1. Al1 Mo1 O6 Sc2 (R3, #146), 600 K: r2SCAN+U percentage ratio of third-order to harmonic forces under classical thermal sampling 19, percentage share of four-phonon interactions in the scattering of heat-conducting phonons 5, percentage contribution of tunneling to thermal conductivity 10
2. Ti3NbAs5 (Cc): r2SCAN+rVV10 volume per atom 18.8 Å³/atom